According to r²SCAN+U, FeCuO$_{2}$ (I4$_{1}$/amd) has a unit-cell volume (16 atoms) of 163.2 Å³ and a volume per atom of 10.20 Å³.
At the r²SCAN+rVV10 level, MnCuTe$_{4}$ (P2$_{1}$/c) shows a unit-cell volume (Z = 2) of 304.7 Å³ and a volume per atom of 25.39 Å³.
At the SevenNet-l3i5 (machine-learned potential) level, Au3Mg2Zn (P-3m1) shows a unit-cell volume (Z = 1) of 104.6 Å³.
According to DFT (LDA), Ge$_{2}$Al$_{2}$Te$_{5}$ (P$\bar{3}$m1) has a unit-cell volume of 232.0 Å³ and a number of formula units Z of 1.
At the SevenNet-l3i5 (machine-learned potential) level, Sn$_{2}$CSe$_{6}$ (C222) (remark: doubtful: it relaxed to a cell whose proportions differ from the given one's by over 8%) shows a unit-cell volume (18 atoms) of 658.1 Å³.
At the DFT-HSE06 level, Cs2KMoF6 (Fm-3m) shows a unit-cell volume of 799.6 Å³, a number of formula units Z of 4 and a volume per atom of 19.99 Å³.
At the MACE-MPA-0 (machine-learned potential) level, normal spinel SnMg$_{2}$O$_{4}$ shows a unit-cell volume of 650.8 Å³ and a number of formula units Z of 8.
At the SevenNet-l3i5 (machine-learned potential) level, SbSO$_{3}$F (P2$_{1}$/m) shows a unit-cell volume (12 atoms) of 206.2 Å³.
According to PET-OMat-S (machine-learned potential), Au$_{2}$Sr$_{3}$ (R$\bar{3}$) has a unit-cell volume (hexagonal axes) of 1525 Å³, a number of formula units Z of 9 and a volume per atom of 33.89 Å³.
According to DFT-PBEsol, Sn$_{2}$FeCa (Cmcm) has a unit-cell volume (16 atoms) of 373.8 Å³.
According to DFT (LDA), Sc2LaCu (P4mm, No. 99) (remark: doubtful) has a unit-cell volume of 88.63 Å³ and a number of atoms in the cell of 4.
At the DFT-r2SCAN level, Y$_{3}$LaO$_{6}$ (R3) shows a unit-cell volume (hexagonal axes) of 456.1 Å³ and a number of formula units Z of 3.
According to DFT-PBEsol, Ta$_{3}$B$_{4}$ (Immm) has a unit-cell volume of 143.0 Å³ and a number of atoms in the cell of 14.
At the MACE-MPA-0 (machine-learned potential) level, YBaB$_{2}$O$_{6}$ (R$\bar{3}$) shows a unit-cell volume (hexagonal axes) of 448.2 Å³ and a number of atoms in the cell of 30.
At the PET-MAD-S 1.6 (machine-learned potential) level, alpha-MgH$_{2}$ shows a unit-cell volume (Z = 2) of 59.97 Å³ and a volume per atom of 9.995 Å³.
According to DFT-PBEsol, Heusler InPd$_{2}$Sc (Fm$\bar{3}$m) has a unit-cell volume of 272.5 Å³ and a number of atoms in the cell of 16.